According to DFT (r2SCAN), Ba2TeSe5 [Cmm2] has a unit-cell volume of 476.5 Å³ and a number of formula units Z of 2. According to DFT (r2SCAN), KAgS [Pnma] has a unit-cell volume (12 atoms) of 380.3 Å³ and a volume per atom of 31.69 Å³. At the r²SCAN+rVV10 level, CdGeBr4 [C2/m] shows a unit-cell volume (Z = 2) of 348.8 Å³ and a volume per atom of 29.07 Å³. According to DFT (r2SCAN), cubic perovskite cesium strontium fluoride has a unit-cell volume of 108.0 Å³ and a number of atoms in the cell of 5.